Calculated properties

Within optB88-vdW, Rb3K2CuAsP (space group R3m) is found to have a cell volume V (hexagonal axes, 24 atoms) of 762.5 Å³.

Rb5I3BrCl (space group Imm2) was studied in r2SCAN+rVV10, where its cell volume V (20 atoms) equals 882.6 Å³.

Within r2SCAN, Cs2NpW3O12 (space group R-3m) is found to have a unit cell volume (hexagonal axes, Z = 3) of 889.9 Å³.

Pt3Bi2Se2 (space group C2/m) was studied in r2SCAN, where its volume of the conventional unit cell (28 atoms) equals 646.8 Å³.